amorphous silicon tantalum titanium oxide (Ta/(Si+Ta+Ti) = 0.41, Ti/(Si+Ta+Ti) = 0.1) by hybrid DFT (HSE06) (remark: a learned potential made the glass) -> theoretical band gap including tail states 4.941 eV
amorphous SiLaTaON (31.4 at.% Si, 2.1 at.% La, 2.1 at.% Ta, 50.2 at.% O and 14.1 at.% N) by hybrid DFT (HSE06) (remark: a learned potential made the glass) -> theoretical band gap including tail states 3.803 eV